First-principles data

With DFT-PBEsol, we obtain for AlBP2 (space group R3m, no. 160) a volume of the conventional unit cell (hexagonal axes, Z = 3) of 189.7 Å³.